Calculated properties

Task: estimate the DFT-PBEsol result for Sc2Ti2WAl3 intermetallic (space group I-4m2, tetragonal).
Answer: unit cell volume 271.9 Å³, number of atoms in the cell 16 and volume per atom 16.99 Å³

Task: estimate the DFT-PBEsol result for CrCo2Zn3 intermetallic (space group Cmmm, orthorhombic).
Answer: unit cell volume (Z = 2) 145.0 Å³

Q: What does rev-vdW-DF2 give for hafnium bismuth hydride (Hf2BiH2) (space group P-3m1, trigonal)?
A: The unit cell volume (5 atoms) is 76.40 Å³.

Task: estimate the HSEsol result for BiAl(BO3)2 (space group C2, monoclinic).
Answer: unit cell volume (Z = 2) 274.6 Å³

Task: estimate the DFT-PBE result for Mn3NiP2 (space group Pmc21).
Answer: unit cell volume 138.6 Å³ and number of atoms in the cell 12

Q: What does DFT (LDA) give for SnSi5 (space group P3m1)?
A: The unit cell volume (6 atoms) is 129.2 Å³ and the volume per atom is 21.53 Å³.

Q: What does DFT-r2SCAN give for YScGa2O6 (space group P-3)?
A: The unit cell volume (Z = 3) is 348.4 Å³.

Task: estimate the DFT-r2SCAN result for sodium iron fluoride (Na2FeF4) (space group Pbam, orthorhombic).
Answer: unit cell volume (14 atoms) 171.2 Å³

Q: What does DFT-r2SCAN give for radium manganese chloride (Ra2MnCl6) (space group R-3, rhombohedral)?
A: The unit cell volume (hexagonal axes, 27 atoms) is 750.6 Å³ and the volume per atom is 27.80 Å³.

Q: What does DFT-r2SCAN give for niobium tungsten oxide (NbWO4) (space group P-1, triclinic)?
A: The unit cell volume is 137.3 Å³, the number of formula units Z is 2 and the volume per atom is 11.44 Å³.

Q: What does DFT-r2SCAN give for TlCoRhO4 (space group Pnma)?
A: The unit cell volume is 350.6 Å³ and the number of atoms in the cell is 28.

Q: What does HISS give for Zr2TeSe (space group Imma, orthorhombic)?
A: The unit cell volume is 394.7 Å³ and the number of formula units Z is 4.